Simulation summary

Task: estimate the optPBE-vdW result for the (100) HfNb2VC4 surface (I4/mmm, #139) (thickness t = 8.9 Å).
Answer: density of states within about 0.2 eV of the Fermi level 0.322 states/eV per atom

Q: What does DFT (r2SCAN) give for Cr4AuGaC2 (P-6m2, #187)?
A: The net moment is 0.04 μB/atom.

Q: What does DFT (r2SCAN) give for MgInF6 (Fm-3m, #225)?
A: The volume is 16.4 Å³/atom.

Q: What does r2SCAN+rVV10 give for W3HfSe4Te4 (Pmm2, #25)?
A: The density of states within about 0.4 eV of the Fermi level is 0.305 states/eV per atom.

Task: estimate the r2SCAN+rVV10 result for the rhombohedral RbTbS2(0001)/rhombohedral Bi2Se3(0001) interface.
Answer: work of separation 0.29 J/m² and shortest distance across 3.67 Å

Task: estimate the DFT (r2SCAN) result for Cl on Te's site next to a vacancy of Te in ZnTe (F-43m) (remark: the host may rearrange around Cl_Te–v_Te(+1); the host may rearrange around Cl_Te–v_Te(-1)).
Answer: transition level above valence band (+1/-1) 1.07 eV

Q: What does DFT-PBEsol give for Zr2AgAl (I4/mmm)?
A: The energy of formation is -0.27 eV/atom.

Task: estimate the r2SCAN+rVV10 shifted to the HSE06 gap result for Cs2KNbPo4 (I-42m).
Answer: calculated onset above band gap 0.02 eV, onset of direct absorption at 10 per μm 2.03 eV, direct absorption at 589 nm 12 per μm and efficiency of an ideal solar cell 0.5 μm thick by direct absorption 30.7 %